Calculated properties

- RbNaZnTe₂ (rubidium sodium zinc telluride) (space group #15): MACE-MPA-0 (machine-learned potential) cell volume 724.2 Å³, number of atoms in the cell 20, volume per atom 36.21 Å³
- HgSn₄SeTe₄ (space group #107): r²SCAN cell volume (Z = 2) 618.5 Å³
- cotunnite-type CaF₂: PET-MAD-S 1.6 (machine-learned potential) cell volume 147.7 Å³, number of atoms in the cell 12
- HfPdCuGe₂ (hafnium palladium copper germanide) (space group #119): HSE03 cell volume (10 atoms) 160.4 Å³